First-principles data

Q: What does r2SCAN+rVV10 give for a film of P-62m Pt2Ge(10-11) on Fm-3m CaO(100) (remark: this method failed a lab check: work of separation)?
A: The work of separation W_sep is 1.32 J m-2.

Task: estimate the r2SCAN+rVV10 result for P63/mmc Ti(0001) on F-43m AlSb(110), fit 3 (remark: this method failed a lab check: work of separation).
Answer: work of separation W_sep 2.51 J m-2

Task: estimate the r2SCAN+rVV10 result for a film of I4/mmm Na4OI2(001) on Fd-3m Si(110), fit 2.
Answer: work of separation W_sep 0.178 J m-2, shortest interfacial contact distance 3.23 Å and interface dipole potential step ΔV -0.648 eV

Q: What does r2SCAN+rVV10 give for a film of P4_2/mnm Bi2MgO6(100) on Fm-3m CdO(100)?
A: The work of separation W_sep is 0.76 J m-2 and the shortest interfacial contact distance is 2.36 Å.

Q: What does r2SCAN+rVV10 give for a film of I4/mmm MoSi2(101) on C2/m Al2O3(100) (remark: this method failed a lab check: work of separation)?
A: The work of separation W_sep is 0.38 J m-2.

Task: estimate the r2SCAN+rVV10 result for a film of Pm-3m ScAl3(111) on Fm-3m Al(111).
Answer: work of separation W_sep 2.03 J m-2, shortest interfacial contact distance 2.63 Å and ΔΦ (ScAl3 relative to Al) 0.232 eV

Q: What does r2SCAN+rVV10 give for P4/nmm SrHBr(001) on F-43m AlP(110)?
A: The work of separation W_sep is 0.17 J m-2, the shortest interfacial contact distance is 3.43 Å and the interface dipole potential step ΔV is -0.04 eV.

Q: What does r2SCAN+rVV10 give for a film of P6_3/mmc Ru(10-10) on Pnma SrHfO3(101) (remark: this method failed a lab check: work of separation)?
A: The work of separation W_sep is 2.05 J m-2.

Task: estimate the r2SCAN+rVV10 result for a film of Im-3m W(110) on I-42d CuAlS2(101) (remark: this method failed a lab check: work of separation).
Answer: work of separation W_sep 2.22 J m-2

Task: estimate the r2SCAN+rVV10 result for a film of Pnma Ca2SiO4(100) on R-3m NaErS2(0001).
Answer: work of separation W_sep 1.22 J m-2, shortest interfacial contact distance 2.25 Å and interface dipole potential step ΔV 0.66 eV

Q: What does r2SCAN+rVV10 give for a film of Fm-3m PtIn2(111) on P6_3mc AlN(10-10) (remark: this method failed a lab check: work of separation)?
A: The work of separation W_sep is 1.34 J m-2.

Q: What does r2SCAN+rVV10 give for a film of P4_12_12 TeO2(101) on P6_3/mmc WSe2(0001)?
A: The work of separation W_sep is 0.27 J m-2, the shortest interfacial contact distance is 3.32 Å and the interface dipole potential step ΔV is 0.05 eV.

Q: What does r2SCAN+rVV10 give for the interface between Ba(110) and Al-terminated Ti2AlC(0001) (211 MAX type)?
A: The work of separation W_sep is 1.35 J m-2, the adhesion energy Wad (capped at twice the metal's surface energy) is 0.80 J m-2, the contact angle (CA) is 0 ° and the interfacial spacing d is 2.82 Å.

Q: What does r2SCAN+rVV10 give for a film of Fm-3m CaO(100) on P2_1/c Ag2SiS3(001)?
A: The work of separation W_sep is 0.602 J m-2, the shortest interfacial contact distance is 2.26 Å and the interface dipole potential step ΔV is -1.11 eV.

Task: estimate the r2SCAN+rVV10 result for a film of P4/nmm LaSF(001) on Fd-3m Si(110), fit 2.
Answer: work of separation W_sep 0.951 J m-2, shortest interfacial contact distance 2.22 Å and interface dipole potential step ΔV -0.587 eV

Task: estimate the r2SCAN+rVV10 result for P4/mmm CoPt(100) on P42/nmc HfO2(100) (remark: this method failed a lab check: work of separation).
Answer: work of separation W_sep 2.19 J m-2